DFT results

Mg2Zn2In3 in Cmmm was studied in r²SCAN, where its E_hull equals 63 meV per atom, its energy of cohesion equals 1.99 eV/atom, its N(EF) equals 0.35 per eV per atom, its unrenormalized Sommerfeld coefficient γ0 equals 5.67 mJ/(mol K²) and its ρ equals 5.85 g/cm3.
Within r²SCAN, CaCu₂Sb₂ in P4/nmm is found to have an E_hull of 44 meV per atom, an energy of cohesion of 3.42 eV/atom, a N(EF) of 0.25 per eV per atom, an unrenormalized Sommerfeld coefficient γ0 of 2.95 mJ/(mol K²), a ρ of 6.34 g/cm3 and a ΔHf (incl. SOC) of -0.429 eV/atom.